Compound  Space group  System  Method  Remark  Result
Ca6TaO8  Fm-3m, No. 225  -  r²SCAN  -  shear modulus of elasticity 72.6 GPa; Young's modulus of elasticity 179 GPa; Poisson's ratio 0.23; calculated density 4.28 g/cc; B 110 GPa; universal anisotropy index (5G_V/G_R + K_V/K_R − 6) 0.01
Pmmm KAuO2(010) on Fdd2 Sr3As4(110)  -  -  r2SCAN+rVV10 with HSE06 band edges  -  valence band offset of KAuO2 with respect to Sr3As4 -1.97 eV; conduction band offset of KAuO2 with respect to Sr3As4 -0.20 eV
BaTh(PO4)2  C2/c, No. 15  -  r²SCAN  -  frequency ω of the strongest infrared-active mode 999 1/cm; intensity of the strongest IR band 1848 km/mol; infrared intensity sum 8748 km/mol; largest ω_LO among the polar modes 1148 1/cm
Zn2STe  P3m1, No. 156  under uniaxial strain of +1% in the [11-20] direction  GGA-PBEsol  -  lowest ω_opt(Γ) (< 0 if imaginary) 34.26 1/cm
Sr6CaHf(BO3)6  R-3  -  HSE06  -  theoretical band gap 6.5 eV
AuSn2Sb  R-3m, No. 166  (11-20) face, 6.3 Å thick film  HSE06  -  theoretical band gap 0.0 eV
CsTa(PO4)2  C2/m  -  r²SCAN  -  m_e* 1.50 m₀
Sc2CrGa3  P63/mmc  -  r²SCAN  -  optical reflectivity R at 450 nm 50 %; optical reflectivity R at 550 nm 49 %; optical reflectivity R at 633 nm 53 %; optical reflectivity R at 650 nm 54 %
Fe2ZrO5  Cmcm, No. 63  neutral oxygen vacancy defect (next to 2 Fe and 2 Zr), calculated in a cell of 48 atoms  DD-r2SCANH  doubtful: the result may owe much to the strain of another method's geometry  theoretical maximum bandgap in the neighbourhood of the Fermi energy 1.317 eV; theoretical HOMO-LUMO gap 0.546 eV
Ti5Te4  I4/m, No. 87  -  r²SCAN  -  shear modulus of elasticity 28 GPa; Young's modulus of elasticity 69 GPa
4Hc-TaSe2  P63mc, No. 186  substitutional sodium impurity at the tantalum site (site 1 of 2), 1/12 substitution  optB88-vdW  doubtful: a label or description may not fit the structure that was computed  density of states within about 0.4 eV of the Fermi energy 0.577 states/eV per atom
Y3Ir2Ga  P4/mmm  -  r²SCAN  -  ΔE_f -0.8 eV per atom
La4S3  Cmmm, No. 65  (110) face  r²SCAN  -  surface energy per unit area 1.0 J m⁻²
MoN2  P63/mmc  -  r²SCAN  -  lowest ω_opt(Γ) (< 0 if imaginary) 160.0 1/cm; Tr(κ_L)/3 at 300 K 119.2 W/m·K; in-plane (⊥ c) lattice thermal conductivity at 300 K 113.9 W/m·K; κ_ph ∥ c at 300 K 129.7 W/m·K; lattice thermal conductivity (κ_xx + κ_yy + κ_zz)/3 at 300 K with one isotope per element 167.6 W/m·K
theta-Al2O3  -  vacancy–fluorine defect pair (v(O)–F(O))  PBE0  -  binding energy for F(O)• + v(O)•• ⇌ (F(O)-v(O))••• (energy released on pairing) -0.73 eV; binding energy for F(O)• + v(O)× ⇌ (F(O)-v(O))• (energy released on pairing) 0.25 eV; binding energy for F(O)× + v(O)× ⇌ (F(O)-v(O))× (energy released on pairing) 0.82 eV; binding energy for F(O)′ + v(O)× ⇌ (F(O)-v(O))′ (energy released on pairing) 0.73 eV
Zr4N5  Cmcm, No. 63  (100) face  r²SCAN  -  surface energy per unit area 2.5 J m⁻²